Within r2SCAN meta-GGA, a defect pair of a F dopant on an O site and a Mo dopant on an In site (F_O–Mo_In) in bixbyite indium oxide is found to have a lowest energy found relative to the nearest pair (charge +4, 3.83 Å apart) of -0.17 eV, a lowest energy found relative to the nearest pair (charge +4, 4.03 Å apart) of -0.26 eV, a lowest energy found relative to the nearest pair (charge +4, 4.28 Å apart) of -0.31 eV, a lowest energy found relative to the nearest pair (charge +4, 4.3 Å apart) of -0.33 eV, a lowest energy found relative to the nearest pair (charge +4, 4.31 Å apart) of -0.24 eV and a lowest energy found relative to the nearest pair (charge +4, 4.34 Å apart) of -0.16 eV.

A defect pair of P on a lattice site and Si on a lattice site (P_C–Si_C) in carbon (space group Fd-3m, No. 227) was studied in r2SCAN meta-GGA, where its lowest energy found relative to the nearest pair (charge +1, 2.52 Å apart) equals -2.00 eV, its lowest energy found relative to the nearest pair (charge +1, 2.95 Å apart) equals -1.97 eV and its lowest energy found relative to the nearest pair (charge +1, 3.56 Å apart) equals -1.88 eV.

Within r2SCAN meta-GGA, a defect pair of a F dopant on an O site and an Y dopant on a Hf site (F_O–Y_Hf) in monoclinic hafnium oxide is found to have a lowest energy found relative to the nearest pair (charge 0, 4.87 Å apart) of 0.35 eV and a lowest energy found relative to the nearest pair (charge 0, 4.98 Å apart) of 0.35 eV.

Within r2SCAN meta-GGA, Mg on Si's site next to Mg on Si's site in β-Si3N4 (space group P63/m) (remark: Mg_Si–Mg_Si(-4) may not be converged) is found to have a lowest energy found relative to the nearest pair (charge -4, 3.89 Å apart) of -0.92 eV.

Within r2SCAN meta-GGA, a defect pair of a N dopant on an O site and a N dopant on an O site (N_O–N_O) in zinc oxide is found to have a lowest energy found relative to the nearest pair (charge -2, 4.56 Å apart) of -0.14 eV.

C on B's site next to S on N's site in BN (space group F-43m) was studied in r2SCAN meta-GGA (remark: C_B–S_N can rearrange into a lower defect), where its lowest energy found relative to the nearest pair (charge +2, 2.99 Å apart) equals 0.19 eV.

Within r2SCAN meta-GGA, a defect pair of a Cd dopant on a Ga site and a Si dopant on a Ga site (Cd_Ga–Si_Ga) in gallium phosphide is found to have a lowest energy found relative to the nearest pair (charge 0, 5.45 Å apart) of 0.15 eV.

Within r2SCAN meta-GGA, a defect pair of a C dopant on an O site and a Ta dopant on a Zr site (C_O–Ta_Zr) in monoclinic zirconia is found to have a lowest energy found relative to the nearest pair (charge -1, 4.63 Å apart) of 0.70 eV and a lowest energy found relative to the nearest pair (charge -1, 4.94 Å apart) of 0.74 eV.

Within r2SCAN meta-GGA, a defect pair of a W dopant on a Mo site and a S vacancy (W_Mo–V_S) in 2H-molybdenum disulfide is found to have a lowest energy found relative to the nearest pair (charge 0, 3.98 Å apart) of -0.04 eV, a lowest energy found relative to the nearest pair (charge 0, 4.61 Å apart) of -0.03 eV and a lowest energy found relative to the nearest pair (charge 0, 5.08 Å apart) of -0.01 eV.